PdRb2H6 (#225), +0.5% biaxial strain parallel to (001)
functional: DFT-PBEsol
remark: doubtful
hole effective mass mh* harmonically averaged over directions: 2.175 m0

CClN (#160)
functional: MVS
hole effective mass mh* harmonically averaged over directions: 2.107 m0